First-principles data

ScTi$_4$N$_4$ [No. 87], spin-orbit: if heavy | linear response in r2SCAN | r2SCAN electron-phonon coupling constant λ including any spin-orbit correction: 0.38